Simulation summary

crystal  symmetry  theory  result
CdMgTeS  Pm  PET-MAD-S 1.6 (machine-learned potential)  cell volume 234.8 Å³; number of formula units Z 2
Cu2Cl3  R-3c  DFT-LDA  unit cell volume (hexagonal axes) 507.5 Å³; number of formula units Z 6
Ta3CP  Cmcm  SevenNet-l3i5 (machine-learned potential)  conventional cell volume 285.0 Å³; number of atoms in the cell 20
Cs4TeClF  P21/m  r2SCAN+rVV10  unit cell volume 561.8 Å³; number of formula units Z 2
Al3BP3As  Pmm2  r2SCAN+D3(BJ)  unit cell volume (16 atoms) 296.5 Å³
Cd4SSe2Te  I-42m  PET-OMAD-S (machine-learned potential)  unit-cell volume 457.7 Å³; number of formula units Z 2
TiFeIr2B2  Amm2  DFT (PBE)  unit cell volume 396.7 Å³; number of formula units Z 6; volume per atom 11.02 Å³
SnGeO4  Cmmm  PET-MAD-S 1.6+D3(BJ) (machine-learned potential)  cell volume 127.3 Å³; number of formula units Z 2